1. intermetallic CsBi$_2$ (#227): GGA-PBEsol (remark: doubtful) electronic density of states near the Fermi level (within about 0.2 eV) 0.335 states/eV per atom